| crystal | symmetry | theory | Vzz at the La nucleus [×10²¹ V/m²] | lanthanum electric field gradient (EFG) asymmetry parameter | magnitude of CQ(La) [MHz] | La NQR frequency ν_NQR (highest line) [MHz] |
|---|---|---|---|---|---|---|
| La2Y3Sn4 | P21/c, #14 | r2SCAN meta-GGA | -2.91 | 0.78 | 14.5 | 2.90 |